{"compound": "ThRb2Cl2I4", "space_group": "C2/m", "system": "neutral missing iodine atom, vs. pure elements, 36 atoms/cell", "method": "PET-OMat-S (machine-learned potential)", "formation enthalpy [eV]": 2.31}
{"compound": "CuGd2KSe4", "space_group": "Cmcm", "method": "r2SCAN+rVV10", "mean local plus induced spin moment per Gd atom [μ_B]": 7}
{"compound": "kutnahorite (CaMnC2O6)", "system": "(01-12)-oriented surface, half a layer of O termination above half a layer of C2O2, half a layer of O and CaMn", "method": "r2SCAN+U", "E_surf [J/m^2]": 0.67}
{"compound": "TmCsS2", "space_group": "R-3m", "system": "barium dopant on a cesium site", "method": "r2SCAN+rVV10 with HSE06 band edges", "remark": "4f levels left out", "(+1/0) donor level above the valence band [eV]": 2.95, "donor ionization energy (+1/0) [eV]": 0.05}